Calculated properties

1. Mn$_{2}$TiO$_{6}$ (#12): r²SCAN+U energy of formation -2.3 eV/atom
2. petedunnite (CaZnSi$_{2}$O$_{6}$), (110) slab, O-terminated, with Zn beneath, from the bulk band edges: HSE06 surface ionization energy 8.5 eV
3. LiGaMo$_{2}$O$_{8}$ (#2), holes in the valence band: r²SCAN+SOC (remark: The holes are so heavy that they may hop rather than move in bands, which the calculation assumes) highest power factor over relaxation time (300 K) 3.2 ×10¹⁰ W/(m K² s), highest power factor over relaxation time (600 K) 5.2 ×10¹⁰ W/(m K² s), highest power factor over relaxation time (900 K) 6.2 ×10¹⁰ W/(m K² s)
4. BaMnPuSe$_{4}$ (#11): r²SCAN+rVV10 energy of formation -1.6 eV/atom
5. C$_{2}$H$_{12}$GaN$_{2}$O$_{11}$P$_{3}$ (#9): r²SCAN+rVV10 mean Bader basin volume (N) 12.3 Å³, mean Bader basin volume (H) 3.4 Å³, mean Bader basin volume (Ga) 6.7 Å³, mean Bader basin volume (C) 7.9 Å³, mean Bader basin volume (P) 2.8 Å³, mean Bader basin volume (O) 16.0 Å³
6. cubic Y2O3 (Ia-3), Ge on Y's site next to N on O's site: HSE06 binding energy (positive if they attract) (Ge_Y(+1) + N_O(+3) → Ge_Y–N_O(+4)) 1.25 eV, binding energy (positive if they attract) (Ge_Y(+1) + N_O(+2) → Ge_Y–N_O(+3)) 1.17 eV, binding energy (positive if they attract) (Ge_Y(+1) + N_O(0) → Ge_Y–N_O(+1)) 1.01 eV, binding energy (positive if they attract) (Ge_Y(+1) + N_O(-1) → Ge_Y–N_O(0)) 1.36 eV, binding energy (positive if they attract) (Ge_Y(-1) + N_O(-1) → Ge_Y–N_O(-2)) 0.46 eV
7. Li$_{2}$Cr(PO$_{4}$)$_{2}$ (#9): r²SCAN+U magnetisation 0.15 T
8. TiFeCoGa (#216), n-type conduction: HSE06+SOC Seebeck coefficient at 900 K (doping 1e+19 per cm³) -626 μV/K, Seebeck coefficient at 900 K (doping 1e+20 per cm³) -449 μV/K, Seebeck coefficient at 900 K (doping 1e+21 per cm³) -256 μV/K
9. RbVOCl$_{4}$ (#5): HSE06 theoretical band gap 2.5 eV
10. TaGa3 (I4/mmm), (001) surface, ending in TaGa over 2 Ga: r2SCAN work function 4.4 eV
11. TiAl(101) on an orthorhombic perovskite-type YAlO$_{3}$(100) substrate: r²SCAN+rVV10 (remark: this method failed a lab check: a work of adhesion's change between two substrates) work of separation 1.95 J/m², work of adhesion (at most twice the metal's surface energy) 1.95 J/m², contact angle 93 degrees
12. La$_{2}$ScPt$_{3}$Ga$_{4}$ (#115): r2SCAN states at Fermi level with spin-orbit coupling 0.61 per eV per atom
13. SrCaMg2F8 (I-4): r2SCAN electron Frohlich coupling 5.76, mean longitudinal polar phonon 40 meV
14. amorphous indium-tin-sulfur (11 at.% In, 7 at.% Sn and 82 at.% S): r²SCAN+rVV10 (remark: a learned potential made the glass) harmonic heat capacity (100 K) 0.289 J/(g K), harmonic heat capacity (150 K) 0.371 J/(g K), harmonic heat capacity (200 K) 0.422 J/(g K), harmonic heat capacity (250 K) 0.453 J/(g K), harmonic heat capacity (300 K) 0.472 J/(g K), harmonic heat capacity (400 K) 0.495 J/(g K)
15. ZrIr (#221): revPBE net moment 0.0 μB/atom
16. TlK4CuO2S (P4/mmm): LDA (remark: doubtful) hole mass (harmonic mean over directions) 3.227 m_e
17. NaLi$_{2}$Rh$_{3}$S$_{6}$ (#148): r²SCAN+rVV10 (remark: doubtful: it includes the strain energy of another functional's geometry) energy of formation -1.0 eV/atom
18. Cr$_{2}$(PO$_{4}$)$_{3}$ (#148): r²SCAN+U field gradient Vzz (P) 1.05 ×10²¹ V/m², field gradient's asymmetry (P) 0.07
19. Sr$_{4}$Tc$_{3}$O$_{10}$ (#139): r²SCAN shifted to the HSE06 gap onset of direct absorption at 1 per μm 3.24 eV, theoretical onset above band gap 0.41 eV, onset of direct absorption at 10 per μm 3.33 eV, direct absorption at 589 nm 0.00 per μm, efficiency of an ideal solar cell 0.5 μm thick by direct absorption 2.4 %
20. AgMg$_{2}$InS$_{4}$ (#121), self-trapped electron polaron: r2SCAN (remark: no self-trapped carrier was found) trapping energy 0.00 eV
21. HfTiCr$_{4}$ (#216), 1/1 SL: HSE06 energy of formation 0.7 eV/atom
22. K2Ca3Br8 (C2/m): r²SCAN+rVV10 hole mass (along b) 3.8 m_e, hole mass (along c) 12 m_e, hole mass (normal to the bc plane) 28 m_e
23. IrNO2F6 (Cmmm): HSE06+D3 volume 14 Å³/atom
24. LaNi$_{2}$Si$_{2}$ (#139): r2SCAN plasma frequency 4.62 eV, rms Fermi velocity 4.50 ×10⁵ m/s, resistivity times mean free path 11.4 ×10⁻¹⁶ Ω m², lowest plasma frequency 4.33 eV, highest plasma frequency 5.16 eV, resistivity times mean free path along best axis 10.1 ×10⁻¹⁶ Ω m²